DFT results

Q: What does the study of adsorption in HSE06+D4 (starting from r2SCAN+rVV10's structures) give for a (101)-oriented surface of TlInP$_2$ (space group I-42d)?
A: The energy change on oxygen adsorption using the HSE06 hybrid functional with Grimme's D4 dispersion is -0.01 eV, the energy change on sulfur adsorption using the HSE06 hybrid functional with Grimme's D4 dispersion is -0.70 eV and the difference in adsorption energies ΔE$_{ads}$(O) − ΔE$_{ads}$(S) from D4-corrected HSE06 is 0.69 eV.